First-principles data

- Fe3Ni (Immm): DFT-PBEsol total spin moment 8.25 μB/formula unit
- trigonal SnFe2Sr2BaO9 (P-3m1): rSCAN (remark: another spin order may be lower) total magnetic moment per formula unit 8.00 μB
- Mg6Sb3P (Ia-3): r2SCAN+rVV10 total spin moment per formula unit 0.00 μB
- cubic Gd2Ir2O7 (gadolinium iridate) (Fd-3m): DFT-r2SCAN magnetic moment 16.00 μB per formula unit
- LaPdSn (Pnma): r2SCAN+rVV10 net magnetic moment 0.00 μB/formula unit
- hexagonal Tl3PO4 (thallium(I) phosphate) (P63): r2SCAN+rVV10 total spin moment 0.00 μB/formula unit
- triclinic BiClF8 (P-1): HSE06+D3 total spin moment 0.00 μB per formula unit
- rhombohedral CaGeB2O6 (R-3): DFT-r2SCAN magnetic moment 0.00 μB per formula unit
- cubic Al16Ir7Sc6 (Fm-3m): DFT-r2SCAN (remark: the magnetic order is undecided) net magnetic moment per formula unit 0.92 μB
- rhombohedral Ir3VHf2 (R-3m): DFT-r2SCAN net magnetic moment per formula unit 0.00 μB
- tetragonal SnPt4Mg (I4/mmm): DFT-PBEsol total magnetic moment 0.00 μB/formula unit
- monoclinic In3Pt2Ba (C2/m): DFT-r2SCAN magnetic moment 0.00 μB/formula unit